At the r2SCAN+rVV10 and HSE06 level, Co1 Cs1 S3 Tm1 in Cmcm shows a static εr of 11.
At the r2SCAN+U level, brannerite-type magnesium metavanadate shows a static εr of 15.
At the r2SCAN and HSE06 level, La3FeInS7 in P63 shows a static εr of 18.
According to r²SCAN, B7 Li5 O14 Rb2 in Ama2 has a static εr of 6.
According to GGA-PBEsol, Hf1 K2 Li2 Se4 in C2/m (remark: doubtful) has a static εr of 23.
According to GGA-PBEsol, Cs3NaAu2Sb2 in Pm (remark: doubtful) has a static εr of 15.
According to r²SCAN, ordered Mg0.5Cd0.25Zn0.25O in Cm (+1% isotropic strain within the (001) plane) has a static εr of 8.
At the r²SCAN level, MgSnN2 in I-42d shows a static εr of 10.
Experimentally, KCN (Fm-3m) has a static permittivity of 6.15 (298 K, at 2 MHz). At the r²SCAN level, potassium cyanide in Pmmn shows a static εr of 4.
In the lab, unstrained SrSiO3 (C2/c) shows a static permittivity of 7 (approximate value). According to r²SCAN, α-strontium metasilicate (+2.4% isotropic strain within the (001) plane) has a static εr of 8.
According to r²SCAN, Ba2AuP in Fm-3m (-0.75% biaxial strain in the (111) plane) has a static εr of 32.
At the r²SCAN level, Ca1 Hf1 La2 O6 in P21/c shows a static εr of 30.
According to r2SCAN and HSE06, Cu1 O9 Se3 Sr2 in P-1 has a static εr of 9.
According to r²SCAN, As2 Ca1 Mg2 in P-3m1 has a static εr of 14.
At the r²SCAN level, Hf1 Nb2 O7 in Pa-3 shows a static εr of 10.
According to r2SCAN and HSE06, Ir1 Na2 O4 Rb2 in P21/c has a static εr of 8.
Experiment gives unstrained V2O5 (Pmmn) a static permittivity of 14. According to GGA-PBEsol, shcherbinaite (vanadium(V) oxide) (strained +0.75% in shear between [010] and [100]) has a static εr of 17.
According to r²SCAN, lithium disulfide in P-1 has a static εr of 9.
At the GGA-PBEsol level, Ca1 Pb4 S3 Se2 in C2/m (remark: doubtful) shows a static εr of 73.
According to r2SCAN and HSE06, monoclinic copper(II) fluoride has a static εr of 5.
At the r2SCAN+U and HSE06 level, Ba2 Cr1 O6 W1 in I4/mmm shows a static εr of 24.
According to GGA-PBEsol, CsAg2YCl6 in R-3 has a static εr of 7.
According to GGA-PBEsol, Mg1 Rb2 S4 Si1 in I-42m has a static εr of 7.
At the r²SCAN level, sodium yttrium pyrophosphate in P21 shows a static εr of 7.